r²SCAN predicts that tetragonal Zr-Fe-Zn compound Zr₂FeZn (P4/mmm, No. 123) has a unit cell volume of 70.39 Å³ and a number of atoms in the cell of 4. optB88-vdW gives monoclinic nickel monosilicide (C2/m, No. 12) a conventional cell volume (16 atoms) of 196.8 Å³.